Calculated properties

Q: What does DFT-r2SCAN give for SnNi$_3$As in Pnma?
A: The volume of the unit cell (20 atoms) is 279.6 Å³ and the volume per atom is 13.98 Å³.

Q: What does r2SCAN+D4 give for Al2O3 in Cmc21?
A: The conventional cell volume is 260.2 Å³ and the number of formula units Z is 4.

Task: estimate the M06-SX result for CdBeO$_2$ in P$\bar{4}$m2.
Answer: cell volume (Z = 1) 42.82 Å³

Q: What does rVV10 give for ZnLiCl$_3$ in Cmc2$_1$?
A: The cell volume V (20 atoms) is 435.3 Å³.

Task: estimate the DFT-HSE06 result for ZnBeS$_2$ in I$\bar{4}$2d.
Answer: volume of the conventional unit cell (Z = 4) 269.7 Å³ and volume per atom 16.86 Å³

Q: What does DFT-r2SCAN give for Cd3S2Se in C2/c?
A: The conventional cell volume is 509.8 Å³ and the number of formula units Z is 4.

Task: estimate the rVV10 result for stibnite Sb$_2$S$_3$ in Pnma.
Answer: unit cell volume (Z = 4) 509.4 Å³ and volume per atom 25.47 Å³

Task: estimate the PET-OMAD-S+D3(BJ) (machine-learned potential) result for YCsSe$_2$ in P$\bar{3}$m1.
Answer: unit cell volume 120.3 Å³, number of formula units Z 1 and volume per atom 30.06 Å³

Task: estimate the PET-MAD-S 1.6 (machine-learned potential) result for ScLiTe$_2$ in Imm2.
Answer: volume of the conventional unit cell 415.7 Å³, number of atoms in the cell 16 and volume per atom 25.98 Å³

Task: estimate the DFT-r2SCAN result for GaAl$_5$P$_5$As in P1.
Answer: conventional cell volume 250.5 Å³ and number of atoms in the cell 12

Task: estimate the DFT-PBEsol result for B$_4$P$_3$As in I$\bar{4}$2m (remark: doubtful: it relaxed to a cell whose proportions differ from the given one's by over 8%).
Answer: volume of the unit cell (Z = 2) 192.5 Å³

Task: estimate the r2SCAN+U result for perovskite MnGeO$_3$.
Answer: unit cell volume (Z = 4) 194.2 Å³ and volume per atom 9.710 Å³

Task: estimate the DFT-r2SCAN result for RuSrO$_4$ in P2/c.
Answer: cell volume V 164.0 Å³ and number of formula units Z 2

Task: estimate the DFT-r2SCAN result for Nb2CN in Pmm2.
Answer: volume of the unit cell 44.72 Å³ and number of formula units Z 1

Q: What does DFT (LDA) give for MoSeS in C2/m?
A: The unit-cell volume is 441.1 Å³ and the number of atoms in the cell is 24.

Task: estimate the WC result for Rb2AuLiSe2 in C2/m.
Answer: unit cell volume 412.3 Å³ and number of atoms in the cell 12

Task: estimate the DFT-r2SCAN result for HfSc$_2$N$_3$ in P$\bar{3}$m1.
Answer: cell volume (6 atoms) 68.58 Å³

Q: What does DFT-PBEsol give for Ni$_2$CaBaH$_6$ in Fm$\bar{3}$m?
A: The unit cell volume is 388.4 Å³ and the number of atoms in the cell is 40.

Task: estimate the DFT-r2SCAN result for AgS$_2$ in Cc.
Answer: volume of the conventional unit cell (24 atoms) 520.3 Å³ and volume per atom 21.68 Å³

Q: What does DFT-PBE give for SnTiO$_4$ in Cmmm?
A: The unit cell volume is 139.4 Å³ and the number of atoms in the cell is 12.

Q: What does DFT-r2SCAN give for WBiBaNaO$_6$ in P2$_1$/m?
A: The cell volume (20 atoms) is 313.0 Å³.

Q: What does PBE+D3(BJ) give for CdMg$_2$Cl$_6$ in P$\bar{3}$1m?
A: The unit-cell volume is 208.6 Å³, the number of atoms in the cell is 9 and the volume per atom is 23.18 Å³.

Q: What does DFT-r2SCAN give for Zr$_3$W$_2$N$_5$ in P$\bar{6}$m2?
A: The unit-cell volume is 113.8 Å³ and the number of formula units Z is 1.

Q: What does r2SCAN+U+rVV10 give for FeSeF7 in C2/c?
A: The unit-cell volume is 522.0 Å³ and the number of formula units Z is 4.

Q: What does DFT-r2SCAN give for Ir$_2$TiMg$_2$ in P$\bar{3}$m1?
A: The volume of the conventional unit cell is 88.20 Å³ and the number of formula units Z is 1.

Task: estimate the DFT-r2SCAN result for CuAgCa$_2$O$_4$ in Cmce.
Answer: unit cell volume 408.0 Å³, number of formula units Z 4 and volume per atom 12.75 Å³

Task: estimate the DFT-PBE result for Al$_3$PAsSb in P3m1.
Answer: volume of the conventional unit cell (6 atoms) 148.2 Å³ and volume per atom 24.70 Å³

Q: What does DFT-r2SCAN give for HgAgO$_2$ in P$\bar{1}$?
A: The unit cell volume (8 atoms) is 121.4 Å³.

Task: estimate the DFT-PBEsol result for MoSi8Ti6W in #65.
Answer: cell volume V (32 atoms) 454.7 Å³ and volume per atom 14.21 Å³

Task: estimate the MACE-MPA-0 (machine-learned potential) result for PbMgSnTe3 in Imm2.
Answer: cell volume (12 atoms) 381.0 Å³

Task: estimate the DFT-r2SCAN result for Pd16BeBi7 in P-1.
Answer: unit-cell volume (24 atoms) 434.2 Å³

Task: estimate the DFT-PBEsol result for HgCdS$_2$ in P3m1.
Answer: unit-cell volume 100.4 Å³ and number of formula units Z 1